Crystal & Space group & Case & Theory & Remark & Result \\
\hline
hexagonal Ni$_5$CuGa$_3$ & P6$_3$/mcm & - & r2SCAN & - & unsigned quadrupole coupling constant (QCC) of Ga 20.9 MHz; highest pure quadrupole resonance frequency of gallium 10.8 MHz \\
trigonal KPbVCl$_6$ & P312 & - & r2SCAN+U+rVV10 & - & mean energy of the filled vanadium 3d states measured from the valence band edge -2.12 eV; Cl 3p electron count per atom (filled states) 5.5; mean energy of the filled chlorine 3p states measured from the valence band edge -2.54 eV \\
rhombohedral GeTe (11$\bar{2}$0) covered by ScNbO$_4$ (110) & - & - & r2SCAN+rVV10 & - & ideal work of separation 0.46 J m-2; shortest interatomic distance across the interface 1.91 Å; interface dipole -0.75 eV \\
monoclinic ordered CuInSe$_{0.5}$S$_{1.5}$ & C2 & free carriers (electrons) & r2SCAN+SOC & The undoped crystal's own electrons and holes change the coefficient by 10 μV/K or more up to 10¹⁸ per cm³ at 600 K and up to 10¹⁹ at 900 K, and the second set's often at heavier doping and lower temperature too. Those values hang on the gap, and on giving electrons and holes the same relaxation time. r2SCAN usually makes a gap too narrow. HSE06 gives these bands a gap of 1.09 eV & absolute Seebeck coefficient S(T = 300 K) at doping level N = 1e+18 cm⁻³ -178 μV K⁻¹; absolute Seebeck coefficient S(T = 300 K) at doping level N = 1e+19 cm⁻³ -63 μV K⁻¹; absolute Seebeck coefficient S(T = 300 K) at doping level N = 1e+20 cm⁻³ -24 μV K⁻¹ \\
orthorhombic Rh$_4$PtGa & Cmmm & - & r2SCAN & - & computed electronic band gap 0.00 eV \\
BaAg2F8 & I422 & - & r2SCAN & - & hull distance 18 meV/atom; cohesive energy (E$_{coh}$) 3.39 eV per atom; crystallographic density D$_x$ 4.32 g/cm³ \\
IrInO4 & P21/c & - & SevenNet-l3i5 (machine-learned potential) & - & min. optical phonon freq. at Γ (imag. as negative) 68.83 1/cm \\
BaGeAs2O8 & C2/m & - & r2SCAN & - & mean atomic volume 14.0 Å³/atom \\
trigonal ordered Rb$_{1.5}$K$_{0.5}$TcO$_4$ & P$\bar{3}$m1 & - & HSE06 & - & largest unsigned sphere-projected magnetic moment among technetium sites 0.42 Bohr magnetons \\
monoclinic ordered NaGaSe$_{1.5}$Te$_{0.5}$ & C2 & - & PBEsol & - & effective mass of electrons 0.20 m_0 \\
Cs2SnI6 & Fm-3m & - & r2SCAN & - & E$_{form}$ -1.08 eV per atom \\
Hf5Sn3 & P63/mcm & - & HSE06+D3 & - & E$_{form}$ -0.58 eV per atom \\
Cr2Ti2O7 & P-1 & - & r2SCAN+U & - & computed smallest direct gap 2.05 eV \\
Ca3Sb4 & Fdd2 & - & r2SCAN+rVV10 & - & Fermi-level DOS projected onto Ca 3d orbitals (per eV per Ca atom) 0.11; Fermi-level DOS projected onto Sb 5s orbitals (per eV per Sb atom) 0.021; Fermi-level DOS projected onto Sb 5p orbitals (per eV per Sb atom) 0.29 \\
tetragonal SrMg$_2$InSn & I4mm & - & r2SCAN & - & free-carrier plasma energy without interband screening 4.01 eV; smallest principal Drude plasma energy ħω_p 2.72 eV; position of the lowest plasmon resonance 11.38 eV; quasi-static Q$_{LSPR}$ (−ε$_1$/ε$_2$) at 633 nm 0.04; solar absorptivity of the opaque material 47 %; visible light transmittance of a 10 nm film 24 % \\
tetragonal K$_2$NaTcO$_4$ & I$\bar{4}$ & - & r2SCAN & - & unsigned quadrupole coupling constant (QCC) of Tc 12.1 MHz; highest pure quadrupole resonance frequency of technetium 2.02 MHz; main component V$_{zz}$ of the EFG tensor at O 6.32 ×10²¹ V/m²; EFG asymmetry parameter η at the O site 0.59; unsigned quadrupole coupling constant (QCC) of O 3.91 MHz; highest pure quadrupole resonance frequency of oxygen 1.11 MHz \\